Calculated properties

Crystal	Symmetry	Functional	Result
Nb$_{4}$MgC$_{2}$As	#187	BEEF-vdW	unit cell volume (8 atoms) 122.7 Å³
Gd$_{8}$V$_{7}$O$_{24}$	#2	r2SCAN	unit cell volume 451.2 Å³; number of formula units Z 1; volume per atom 11.57 Å³
ZrSe3	P21/m	revPBE+D3	unit cell volume (8 atoms) 177.8 Å³
chalcopyrite CaGeN$_{2}$	-	r2SCAN	unit cell volume (Z = 4) 210.6 Å³